First-principles data

[HISS] Ti4Ir3, thin film exposing the (10-10) face, approximately 13 Å thick, with Hf on the outermost Ti sites: theoretical electronic band gap = 0.00 eV